Simulation summary

HSE06 gives Sr(AsF6)2 in I-42d a high-frequency dielectric constant of 1.74, a refractive index n of 1.32, an optical anisotropy Δn of 0.016, a below-gap reflectance of 0.019 and an electronic dipole polarizability of 12.2 Å³ per formula unit.

r²SCAN predicts that YIrBN in P4/nmm has a C11 of 321 GPa, a C12 of 151 GPa, a C13 of 161 GPa, a C33 of 411 GPa, a C44 of 107 GPa and a C66 of 149 GPa.

r2SCAN+rVV10 gives SbP3N6 in P-43m a crystallographic density D$_x$ of 3.50 g/cm3, a decomposition energy ΔE$_d$ (compound minus competing phases) of -18 meV per atom and a cohesion energy of 4.60 eV per atom.

r2SCAN+rVV10 predicts that K$_3$Ce$_2$PuSe$_6$ in C2/m has a cell volume per atom of 30.8 A^3/atom.